Calculated properties

DFT-PBE predicts that a sheet of SnS2 has an ionization potential of 6.8 eV.
DFT (r2SCAN) predicts that Rh2MnNb [#225] has a magnetic moment of 1.3 μB/atom.
DFT-PBEsol gives BAlSb2 [R3m] a density of states within about 0.2 eV of the Fermi level of 0.079 states/eV per atom, a shear modulus (Hill average) of 38.99 GPa, a Young's modulus (Hill average) of 97.96 GPa, an elastic constant C11 of 112.8 GPa, an elastic constant C12 of 34.80 GPa and an elastic constant C13 of 38.39 GPa.
band alignment (HSE06, as a correction to r²SCAN+rVV10) gives the (0001) surface of PbGeO3 [R-3] (against: CdTe) a barrier for electrons from CdTe by HSE06 at the most stable face of 2.84 eV, a barrier for holes from CdTe by HSE06 at the most stable face of -0.45 eV and a limiting barrier from CdTe by HSE06 of -0.45 eV.
DFT-PBE gives ZnNi2Ta3 [#227] a largest spin moment on one atom of 0.000 μB.
DFT (r2SCAN) gives delafossite silver aluminate [#166] (remark: or more) an electrons' distance to the next band at their edge of 5.00 eV.
DFT (r2SCAN) predicts that LiSi2BN4 [Pc] has a volume of 8 Å³/atom.
r²SCAN, of the electrons alone, at long wavelengths gives TiURb2O6 [#99] a refractive index of 2.213 and a birefringence of 0.078.
WC gives Ga4Sr [#139] a density of states within about 0.2 eV of the Fermi level of 0.218 states/eV per atom.
DFT (r2SCAN) predicts that PtCaSi3 [#65] has a volume of 18 Å³/atom.
revPBE+D3(BJ) predicts that rock-salt calcium selenide (under 3 GPa) has a hole mass (harmonic mean over directions) of 0.381 m_e.
DFT (LDA) predicts that Al2NiMo [#225] has a formation energy of -0.2 eV/atom.
DFT (r2SCAN) gives RbBa2Nb3O10 [Cm] a density of 5.53 g/cm³, an energy above competing phases of 46 meV/atom and a cohesive energy of 6.28 eV/atom.
DFT (r2SCAN) gives RhYSi2 [#71] a root-mean-square Fermi velocity of 4.99 10⁵ m/s.
r²SCAN+rVV10 gives Rb6Po2S [P-3m1] a formation energy of -1.1 eV/atom.
hybrid DFT (HSE06) gives TlSrPS4 [Pnma] a band gap by HSE06 of 2.85 eV.